Computed values

Q: What does r2SCAN+U give for TiLiF4 (Cmmm)?
A: The distance to the convex hull is 0.0 meV atom⁻¹ and the volumetric mass density is 3.26 g cm⁻³.

Q: What does r2SCAN meta-GGA give for NbCu3Te2S2 (Cmm2)?
A: The distance to the convex hull is 15 meV atom⁻¹, the cohesive energy is 4.11 eV/atom, the volumetric mass density is 5.33 g cm⁻³ and the SOC-corrected formation energy is -0.531 eV/atom.

Task: estimate the r2SCAN meta-GGA result for Cu2Ba6N (P21/c).
Answer: distance to the convex hull 81 meV atom⁻¹, cohesive energy 2.89 eV/atom and volumetric mass density 4.52 g cm⁻³

Task: estimate the r2SCAN+rVV10 result for C13H22O (P21).
Answer: distance to the convex hull 78 meV atom⁻¹, cohesive energy 4.48 eV/atom and volumetric mass density 1.17 g cm⁻³

Task: estimate the r2SCAN+rVV10 result for RaYCuSe3 (Cmcm).
Answer: distance to the convex hull 0.0 meV atom⁻¹, cohesive energy 4.86 eV/atom, volumetric mass density 6.46 g cm⁻³ and SOC-corrected formation energy -1.817 eV/atom

Q: What does r2SCAN+rVV10 give for TlGdSiSe4 (P21)?
A: The distance to the convex hull is 0.0 meV atom⁻¹, the cohesive energy is 4.33 eV/atom, the volumetric mass density is 6.12 g cm⁻³ and the SOC-corrected formation energy is -1.124 eV/atom.

Task: estimate the r2SCAN+rVV10 result for SbSeI (P21/m).
Answer: distance to the convex hull 32 meV atom⁻¹, cohesive energy 2.65 eV/atom, volumetric mass density 5.26 g cm⁻³ and SOC-corrected formation energy -0.321 eV/atom
When SbSeI (Pnma) is measured, the density is 5.88 g/cm³ (298 K, X-ray) and the formation enthalpy is -22.3 kcal/mol (vapour pressure measurement).

Task: estimate the r2SCAN meta-GGA result for MnBaH9 (P63/mmc).
Answer: distance to the convex hull 25 meV atom⁻¹, cohesive energy 2.59 eV/atom and volumetric mass density 3.27 g cm⁻³

Q: What does r2SCAN meta-GGA give for SnPbBa (P3m1)?
A: The distance to the convex hull is 7 meV atom⁻¹, the cohesive energy is 3.37 eV/atom, the volumetric mass density is 6.92 g cm⁻³ and the SOC-corrected formation energy is -0.673 eV/atom.

Q: What does r2SCAN meta-GGA give for Ag8Ba2Se7 (Pmn21)?
A: The distance to the convex hull is 0.0 meV atom⁻¹, the cohesive energy is 3.31 eV/atom and the volumetric mass density is 6.68 g cm⁻³.

Task: estimate the r2SCAN+rVV10 result for Pa3TeBr7 (P3m1).
Answer: distance to the convex hull 85 meV atom⁻¹, cohesive energy 4.50 eV/atom, volumetric mass density 6.35 g cm⁻³ and SOC-corrected formation energy -1.445 eV/atom

Q: What does r2SCAN+rVV10 give for PuNaCsBr6 (P-31c)?
A: The distance to the convex hull is 53 meV atom⁻¹, the cohesive energy is 3.35 eV/atom, the volumetric mass density is 3.97 g cm⁻³ and the SOC-corrected formation energy is -1.750 eV/atom.

Task: estimate the r2SCAN meta-GGA result for Tb2SiO4Se (Pbcm) (remark: 4f levels left out).
Answer: distance to the convex hull 0.0 meV atom⁻¹ and volumetric mass density 7.16 g cm⁻³

Task: estimate the r2SCAN meta-GGA result for Sr2Ba3Si2N6 (C2/c).
Answer: distance to the convex hull 0.0 meV atom⁻¹, cohesive energy 4.83 eV/atom and volumetric mass density 5.11 g cm⁻³

Task: estimate the r2SCAN+rVV10 result for SnCa2Te3 (Immm).
Answer: distance to the convex hull 27 meV atom⁻¹, cohesive energy 3.92 eV/atom, volumetric mass density 5.00 g cm⁻³ and SOC-corrected formation energy -1.340 eV/atom

Q: What does r2SCAN+rVV10 give for KCl2 (C2/m)?
A: The distance to the convex hull is 23 meV atom⁻¹, the cohesive energy is 2.78 eV/atom and the volumetric mass density is 1.97 g cm⁻³.

Q: What does r2SCAN meta-GGA give for Rb2TlF3 (C2/m)?
A: The distance to the convex hull is 18 meV atom⁻¹, the cohesive energy is 3.56 eV/atom, the volumetric mass density is 5.42 g cm⁻³ and the SOC-corrected formation energy is -2.493 eV/atom.

Q: What does r2SCAN+rVV10 give for AlCdSbPo (R3m)?
A: The distance to the convex hull is 43 meV atom⁻¹, the cohesive energy is 2.81 eV/atom, the volumetric mass density is 5.92 g cm⁻³ and the SOC-corrected formation energy is -0.179 eV/atom.

Task: estimate the r2SCAN+U result for tetragonal potassium trifluorochromate(II).
Answer: distance to the convex hull 46 meV atom⁻¹ and volumetric mass density 3.35 g cm⁻³

Task: estimate the r2SCAN meta-GGA result for Mg2H3F (Cmcm).
Answer: distance to the convex hull 20 meV atom⁻¹, cohesive energy 3.02 eV/atom and volumetric mass density 1.89 g cm⁻³

Q: What does r2SCAN meta-GGA give for MgSrB12 (P4/mmm)?
A: The distance to the convex hull is 65 meV atom⁻¹, the cohesive energy is 5.84 eV/atom and the volumetric mass density is 2.82 g cm⁻³.

Q: What does r2SCAN+U give for Cd6FeO8 (I4/mmm)?
A: The distance to the convex hull is 47 meV atom⁻¹ and the volumetric mass density is 7.12 g cm⁻³.

Q: What does r2SCAN meta-GGA give for NiFr2H4 (P42/mnm)?
A: The distance to the convex hull is 0.0 meV atom⁻¹, the volumetric mass density is 5.01 g cm⁻³ and the SOC-corrected formation energy is -0.213 eV/atom.

Task: estimate the r2SCAN meta-GGA result for yttrium polyphosphate (P21/m).
Answer: distance to the convex hull 0.0 meV atom⁻¹, cohesive energy 5.80 eV/atom and volumetric mass density 2.88 g cm⁻³

Task: estimate the r2SCAN+U result for Tl2AlPu3O12 (C2/m).
Answer: distance to the convex hull 202 meV atom⁻¹ and volumetric mass density 8.21 g cm⁻³

Task: estimate the r2SCAN+U result for TiCr4La4BaO15 (Cmmm).
Answer: distance to the convex hull 29 meV atom⁻¹ and volumetric mass density 6.65 g cm⁻³

Q: What does r2SCAN meta-GGA give for WErO4Br (P-1) (remark: 4f levels left out)?
A: The distance to the convex hull is 0.0 meV atom⁻¹, the volumetric mass density is 6.70 g cm⁻³ and the SOC-corrected formation energy is -2.740 eV/atom.

Task: estimate the r2SCAN meta-GGA result for Rh5V4Sb5 (I-4).
Answer: distance to the convex hull 0.0 meV atom⁻¹, cohesive energy 4.65 eV/atom, volumetric mass density 8.18 g cm⁻³ and SOC-corrected formation energy -0.455 eV/atom

Q: What does r2SCAN meta-GGA give for Pu2NpAs2N2 (C2/m)?
A: The distance to the convex hull is 0.0 meV atom⁻¹, the cohesive energy is 5.17 eV/atom, the volumetric mass density is 10.88 g cm⁻³ and the SOC-corrected formation energy is -1.457 eV/atom.

Q: What does r2SCAN+rVV10 give for ScCdRbSe3 (P21/m)?
A: The distance to the convex hull is 41 meV atom⁻¹, the cohesive energy is 3.86 eV/atom and the volumetric mass density is 4.67 g cm⁻³.

Q: What does r2SCAN+U give for Mn2ZnF6 (P42/mnm)?
A: The distance to the convex hull is 3 meV atom⁻¹ and the volumetric mass density is 4.23 g cm⁻³.

Q: What does r2SCAN meta-GGA give for LiGe3P3 (Pmc21)?
A: The distance to the convex hull is 3 meV atom⁻¹, the cohesive energy is 3.55 eV/atom and the volumetric mass density is 3.64 g cm⁻³.